Computed values

[DFT (PBEsol)] orthorhombic Co5CuTi6 [Cmmm, orthorhombic]: longest center-to-vertex distance in the Ti coordination polyhedron = 2.578 Å
[r2SCAN meta-GGA] monoclinic Ag4Pd2Ti [C2/m, monoclinic], P = 10 GPa: longest center-to-vertex distance in the Ti coordination polyhedron = 2.875 Å, (V − V0)/V0 = -6.375 %
[HSE06 hybrid DFT] monoclinic Hf2O8TiZr [C2/m, monoclinic], (001) biaxial strain, ε = +0.5%: longest center-to-vertex distance in the Ti coordination polyhedron = 2.005 Å, out-of-plane strain normal to (001) = -0.641 %
[r2SCAN meta-GGA] orthorhombic Al5Ru3Ti [Imm2, orthorhombic], P = 10 GPa: longest center-to-vertex distance in the Ti coordination polyhedron = 2.914 Å, (V − V0)/V0 = -6.186 %